Simulation summary

Crystal & Space group & Theory & Remark & Result & observed \\
\hline
Fe5Pd7 & C2/m & DFT (r2SCAN) & - & crystal density 10.13 g cm⁻³; energy above the convex hull of competing phases 35 meV/atom; cohesive energy 4.44 eV atom⁻¹; DOS at the Fermi level 0.63 per eV per atom & - \\
HfZrS6 & Pm & r2SCAN+D4 & - & crystal density 4.59 g cm⁻³; energy above the convex hull of competing phases 0 meV/atom & - \\
Ca1 Pt3 Si2 & C2/m, no. 12 & DFT (r2SCAN) & - & crystal density 10.85 g cm⁻³; energy above the convex hull of competing phases 36 meV/atom; cohesive energy 5.70 eV atom⁻¹; DOS at the Fermi level 0.28 per eV per atom & - \\
Co-Fe-B glass (22 at.% Fe and 12 at.% B, balance Co) & - & DFT (r2SCAN) & a learned potential made the glass & mass per unit volume 8.282 g cm⁻³; average CN 12.34; bond length (mean) 2.465 Å; ΔE_f 0.048 eV atom⁻¹ & - \\
C1 Ca6 O1 Sb2 & Fm-3m, no. 225 & DFT (r2SCAN) & - & crystal density 3.65 g cm⁻³; energy above the convex hull of competing phases 36 meV/atom; cohesive energy 4.12 eV atom⁻¹ & - \\
Ca2 O6 Rh1 V1 & P2_1/c, no. 14 & r2SCAN+U & - & crystal density 5.03 g cm⁻³; energy above the convex hull of competing phases 61 meV/atom & - \\
Al4 Ce1 & I4/mmm, no. 139 & DFT (r2SCAN) & - & crystal density 4.00 g cm⁻³ & density 4.253 g/cm³ (tetragonal, X-ray density) \\
Al4 Cu3 Nd1 O12 & Im-3, no. 204 & r2SCAN+U & - & crystal density 5.75 g cm⁻³; energy above the convex hull of competing phases 16 meV/atom & - \\
Tl2Ba2Ca3Cu4O12 & I4/mmm & DFT (r2SCAN) & - & crystal density 6.60 g cm⁻³; energy above the convex hull of competing phases 5 meV/atom; cohesive energy 4.60 eV atom⁻¹; DOS at the Fermi level 0.09 per eV per atom & - \\
AcNb3O9 & P212121 & DFT (r2SCAN) & - & crystal density 6.64 g cm⁻³; energy above the convex hull of competing phases -11 meV/atom; cohesive energy 6.87 eV atom⁻¹ & - \\
SrY2Te4 & P2/m & r2SCAN+rVV10 & - & crystal density 5.06 g cm⁻³; energy above the convex hull of competing phases 17 meV/atom; cohesive energy 4.72 eV atom⁻¹ & - \\
Mo2 O5 Sr2 & I4/mmm, no. 139 & DFT (r2SCAN) & - & crystal density 6.07 g cm⁻³; energy above the convex hull of competing phases 60 meV/atom; cohesive energy 5.70 eV atom⁻¹; DOS at the Fermi level 0.19 per eV per atom & - \\
Cu5 Ir4 Ni1 & P3m1, no. 156 & DFT (PBEsol) & - & crystal density 15.01 g cm⁻³; average distance from each atom to its closest neighbor 2.561 Å; a-axis length 2.638 Å; c-axis length 21.02 Å; average distance from the Ir site to its 12 nearest neighbors 2.640 Å & - \\
amorphous silicon yttrium magnesium oxide (Si0.47Y0.38Mg0.15O1.66) & - & a learned potential & - & density (d) 3.640 g cm⁻³; number density (ρ_N) 75.553 atoms/nm³; mean cationic coordination number 5.155 & - \\
N7 Sc4 Y3 & R3m, no. 160 & DFT (r2SCAN) & - & crystal density 5.059 g cm⁻³; average distance from each atom to its closest neighbor 2.324 Å; a-axis length 3.306 Å; c-axis length 56.66 Å; average distance from the Y site to its 6 nearest neighbors 2.392 Å & - \\
Au1 Ge1 Nb1 O5 & P2_1/c, no. 14 & DFT (r2SCAN) & - & crystal density 7.79 g cm⁻³; energy above the convex hull of competing phases 102 meV/atom; cohesive energy 5.35 eV atom⁻¹ & - \\
Be1 Cd4 Se5 & I-4, no. 82 & r2SCAN+rVV10 & - & crystal density 5.54 g cm⁻³; energy above the convex hull of competing phases 15 meV/atom; cohesive energy 3.03 eV atom⁻¹ & - \\
amorphous Al-P-La-O (cation ratio Al:P:La = 77:15:8) & - & r2SCAN+rVV10 & a learned potential made the glass & mass per unit volume 3.367 g cm⁻³; elastic modulus 119.472 GPa; mean cationic coordination number ⟨CN⟩ 4.675; bond length (mean) 1.857 Å; ΔE_f -3.137 eV atom⁻¹ & - \\
C3 N2 Ti8 & C2/m, no. 12 & DFT (r2SCAN) & - & crystal density 4.74 g cm⁻³; energy above the convex hull of competing phases 17 meV/atom; cohesive energy 6.55 eV atom⁻¹; DOS at the Fermi level 0.44 per eV per atom & - \\
amorphous Hf40Ta23Te37 oxide & - & r2SCAN+rVV10 & a learned potential made the glass & mass per unit volume 7.294 g cm⁻³; elastic modulus 88.935 GPa; mean cationic coordination number ⟨CN⟩ 5.316; bond length (mean) 2.030 Å; ΔE_f -2.607 eV atom⁻¹ & - \\
Cu2 Li1 S2 & I-42d, no. 122 & DFT (r2SCAN) & - & crystal density 4.28 g cm⁻³; energy above the convex hull of competing phases 28 meV/atom; cohesive energy 3.67 eV atom⁻¹; DOS at the Fermi level 0.50 per eV per atom & - \\
As1 Ir1 Se1 & P2_13, no. 198 & DFT (r2SCAN) & - & crystal density 10.79 g cm⁻³; average distance from each atom to its closest neighbor 2.450 Å; a-axis length 5.973 Å; average nearest-neighbor distance around Se (CN = 4) 2.501 Å & As1 Ir1 Se1 (pyrite-type derivative): density 10.97 g/cm³ (298 K, X-ray density) \\
Mn2 Sn1 & P31m, no. 157 & DFT (r2SCAN) & - & crystal density 7.05 g cm⁻³; energy above the convex hull of competing phases 89 meV/atom; cohesive energy 3.21 eV atom⁻¹; DOS at the Fermi level 0.29 per eV per atom & - \\
Ge4 La5 Y1 & Cc, no. 9 & DFT (r2SCAN) & - & crystal density 5.94 g cm⁻³; energy above the convex hull of competing phases 52 meV/atom; cohesive energy 4.80 eV atom⁻¹; DOS at the Fermi level 0.46 per eV per atom & - \\